Crystal; Symmetry; Case; Functional; Remark; Result
Pnma Co2Si(100) on Cmcm Pd3S(001); -; -; r2SCAN+rVV10; -; "work of separation 3.54 J/m2; shortest distance across the interface 2.24 Å"
NaBi₄Mg₂O₄F₉; Cc, #9; -; a calculation of effective masses (r2SCAN on HSE06's structure, without spin-orbit coupling); or more; hole effective mass in the heaviest direction 50 m_0
PbLa₂Br₈; C2/m, #12; -; r2SCAN+rVV10; -; "average Bader volume of Pb 25.2 Å3; average Bader volume of La 21.4 Å3; average Bader volume of Br 36.1 Å3"
CoCuAl (100) surface; P2₁/m, #11; 15.4 Å slab; DFT (LDA); -; "DOS near E_F (about ±0.2 eV) 0.992 states/eV per atom; DOS spin polarization near E_F -56.56 %; maximum local spin moment 1.262 μ_B"
ZrTaNb; Imma, #74; -; DFT-r2SCAN; -; "CIELAB lightness 82; a* value -1; color parameter b* -3; C* (CIELAB color) 3"
CaCo₂Ga₃ (001) surface; Cmcm, #63; half a layer of Co termination above CaGa₃; DFT-r2SCAN; -; specific surface energy 1.48 J/m2
LaSc(AsO4)2; P-3m1; -; DFT-r2SCAN; -; mean atomic volume 14.7 Å³ per atom
CrTe2I; C2/m; sheet, 2 layers; HISS; -; theoretical energy band gap 1.27 eV